Computed values

We ran DFT-r2SCAN on In3TiHf2 (Cmmm) and found that its unit cell volume (Z = 2) is 248.0 Å³. When Si2CSn (Cm) is calculated with DFT-PBEsol, the unit cell volume is 281.1 Å³, the number of formula units Z is 4 and the volume per atom is 17.57 Å³.